Calculated properties

| formula | space group | theory | remark | result |
|---|---|---|---|---|
| cubic Ca$_{4}$Mg$_{3}$Cd | Im$\bar{3}$m | mBEEF | - | near-Fermi-level density of states (DOS, window half-width ≈ 0.4 eV) 0.764 states/eV per atom |
| orthorhombic CdHg$_{2}$ZnTe$_{4}$ | Amm2 | GGA-PBEsol | - | polycrystalline shear modulus in the Voigt-Reuss-Hill approximation 15.49 GPa; VRH Young's modulus 41.51 GPa; highest Γ-point phonon frequency of the simulation cell 164.9 cm^-1; alloy formation enthalpy from the Amm2 parent compounds Cd$_{3}$ZnTe$_{4}$ and Hg$_{3}$ZnTe$_{4}$ 1.788 meV per atom; VRH Poisson's ratio 0.340; polycrystalline longitudinal sound velocity 3.036 km/s |
| a-Si$_{0.59}$Ca$_{0.18}$P$_{0.17}$Al$_{0.06}$O$_{1.875}$ | - | r2SCAN+rVV10 | a learned potential made the glass | mass per unit volume 2.50 g cm⁻³ |
| monoclinic Al$_{2}$BiAsTe$_{4}$ | P2/m | LDA | - | near-Fermi-level density of states (DOS, window half-width ≈ 0.2 eV) 0.446 states/eV per atom |